Computed values

cubic MnAg3 [Pm-3m] by WC (remark: not the ground state) → magnetic moment 4.25 μB/formula unit
tetragonal Cs2Au4SbP [I-4m2] by HSE06 → magnetic moment 0.00 μB/formula unit
tetragonal Co2NiZnN [P4/mmm] by PBEsol → magnetic moment 1.24 μB/formula unit
orthorhombic Cs4MgCd5Te8 [I222] by r2SCAN+rVV10 → magnetic moment 0.00 μB/formula unit